Computed values

Q: What does PBE barriers and bonds in kinetic Monte Carlo give for Au/Pd(100) (T = 365 K, F = 0.1 ML/s)?
A: The log10 of the island density in cm⁻² is 12.36 and the relative exposed seed area (1 ML deposited) is 2.47 %.